Simulation summary

r²SCAN+rVV10 predicts that C14H14N4O2 (space group P21/c) has a unit-cell volume of 603.2 Å³ and a number of formula units Z of 2.